formula; space group; system; method; remark; result
SrLa14Y; P4/mmm; -; r2SCAN; -; "average atomic basin volume of strontium from Bader analysis 26.0 Å3; average atomic basin volume of lanthanum from Bader analysis 40.0 Å3; average atomic basin volume of yttrium from Bader analysis 38.4 Å3"
TiRuO4; I41/a; -; r2SCAN+U; -; total magnetic moment per atom 0.00 μB/atom
non-crystalline Ga2O3–In2O3–ZnO (31.2 mol% Ga2O3, 25 mol% In2O3, 43.8 mol% ZnO); -; -; r2SCAN+rVV10; "a learned potential made the glass; this method failed its lab check; its conductivities tend to be low"; "κ at 300 K in the Allen-Feldman model 0.752 W/(m·K); thermal diffusivity at 300 K 0.296 mm²/s"
zinc blende Si0.5Ge0.5; -; tin atom occupying a germanium lattice site neighboring a fluorine interstitial defect, compositionally ordered alloy; r2SCAN; "Sn_Ge(0) can rearrange into a lower defect; F_i can rearrange into a lower defect"; binding energy of the complex (Sn_Ge^0 + F_i^- -> (Sn_Ge–F_i)^-, > 0 is attractive) 0.05 eV
Rh9Ir2Zn; P4/mmm; -; r2SCAN; -; "elastic stiffness C11 435 GPa; elastic stiffness C12 204 GPa; elastic stiffness C13 200 GPa; elastic stiffness C33 414 GPa; elastic stiffness C44 170 GPa; elastic stiffness C66 184 GPa"
K2SrMnV2O8; P-3m1; -; HSE06; -; total magnetic moment per atom 0.36 μB/atom
amorphous Hf71Al22Ti7 oxide; -; -; r2SCAN; a learned potential made the glass; static relative permittivity 17.048
KBaSrO6I; R3; -; PBEsol; -; "softest optical mode frequency at q = 0 (negative if unstable) 93.50 cm^-1; orientationally averaged electronic relative permittivity εr,∞ 3.150; zero-frequency electronic refractive index (directional average) 1.775; signed birefringence (nε − nω) -0.068"
Sr2PdCu; R3m; -2% biaxial strain parallel to (11-20); r2SCAN+SOC; -; V/N 31.4 Å^3/atom
α-quartz SiO2; P3221; S on O's site next to Zr on Si's site; HSE06; "S_O–Zr_Si(+3) may not be converged; S_O(+2) may not be converged; the host may rearrange around S_O(+2)"; binding energy of the complex (S_O^2+ + Zr_Si^0 + h⁺ -> (S_O–Zr_Si)^3+, > 0 is attractive) 2.70 eV
YPdAl(001) surface; Pnma; terminated by Y over Pd; r2SCAN; -; isotropic part of the surface stress tensor (positive for tension) 2.3 N/m
Ba2CuAgAs2; P-6m2; -; r2SCAN+rVV10; -; electron band mass 0.50 m0